We ran r2SCAN on RbAg2PO4 (space group I-42m) and found that its number of 4p electrons per rubidium atom in filled states is 6.0, its centroid of the occupied Rb 4p PDOS (E_VBM = 0) is -10.06 eV, its number of 4d electrons per silver atom in filled states is 9.9, its centroid of the occupied Ag 4d PDOS (E_VBM = 0) is -2.16 eV, its number of 3p electrons per phosphorus atom in filled states is 1.1 and its centroid of the occupied P 3p PDOS (E_VBM = 0) is -6.01 eV.
When tetragonal RhNi₂Zn₃ (space group P4/mmm, No. 123) is calculated with PBEsol, the volume per atom is 12.0 Å³/atom.
When the ScNi₂Ga/AlN(0001) contact is calculated with r2SCAN with HSE06 band edges (remark: this method failed its lab check), the Schottky barrier Φn is 2.73 eV and the Schottky barrier Φp is 2.88 eV.
When the point defect Feᵢ in amorphous Si₄₀N₄₀O₂₀ (averaged over sites) is calculated with r2SCAN (remark: the same calculation in HSE06 failed its lab check in oxides; a learned potential made the glass), the charge-state transition level (2+/+) referenced to the VBM is 0.77 eV, the charge-state transition level (+/0) referenced to the VBM is 1.75 eV and the charge-state transition level (2+/0) referenced to the VBM is 1.26 eV.